compound & symmetry & method & magnetic moment [μ_B/atom] \\
\hline
Zn3TeS2 & Cc & r²SCANh & 0.00 \\
ScZr2Ni9 & R-3m & r²SCAN & 0.05 \\
FeCo2Ge4 & C2/m & r²SCAN & 0.00 \\
Pb3SbTe2 & I4/mmm & r²SCAN+rVV10 & 0.00 \\
Li2Nb4O11 & C2/c & r²SCAN & 0.00 \\
RbTl2TiCl6 & P-1 & r²SCAN+U+rVV10 & 0.10 \\
CuCdCl4·4H2O & P-1 & r²SCAN+rVV10 & 0.00 \\
Ag3TeSe4 & Cmmm & r²SCAN+rVV10 & 0.00 \\
V3Si2O8 & P2_1/c & HSE06 & 0.00 \\
Ag3Ga2P3 & Pm & r²SCAN+rVV10 & 0.00 \\
MnRh7 & Fm-3m & r²SCAN & 0.00 \\
FeCo3Pd3 & Cm & HSE06 & 1.47 \\
CuGaCOCl4 & P-1 & r²SCAN+D4 & 0.00 \\
U4Re7Si6 & Im-3m & r²SCAN & 0.14 \\
Pb16PtZr12Ti3O48 & P1 & r²SCAN & 0.00 \\
AgNiCoO4 & P2_1 & HSEsol & 0.00 \\